Formula  Symmetry  Functional  Result
SnN2S2  C2/m  r²SCAN+rVV10  mean phonon frequency ⟨ω⟩ for Sn atoms 142 1/cm; mean phonon frequency ⟨ω⟩ for N atoms 464 1/cm; mean phonon frequency ⟨ω⟩ for S atoms 248 1/cm
(NH$_{4}$)$_{2}$S$_{2}$O$_{8}$  #14  r²SCAN+rVV10  mean phonon frequency ⟨ω⟩ for N atoms 634 1/cm; mean phonon frequency ⟨ω⟩ for H atoms 1740 1/cm; mean phonon frequency ⟨ω⟩ for S atoms 662 1/cm; mean phonon frequency ⟨ω⟩ for O atoms 494 1/cm
Sr$_{2}$As  #139  r²SCAN+rVV10  ⟨ω$_{ph}$⟩ 101 1/cm; θ$_{D}$ (from mean phonon frequency) 194 K; largest gap in the phonon spectrum 0 1/cm; zero-point vibrational energy (ZPVE) 18.8 meV per atom; isochoric specific heat capacity (298 K) 0.293 kJ/(kg K)
CrTaO$_{4}$  #109  r²SCAN+U  mean phonon frequency ⟨ω⟩ for Cr atoms 310 1/cm; mean phonon frequency ⟨ω⟩ for Ta atoms 171 1/cm; mean phonon frequency ⟨ω⟩ for O atoms 475 1/cm